First-principles data

According to r²SCAN, Na2CuP2O7 [C2/c] has a calculated energy gap of 1.99 eV.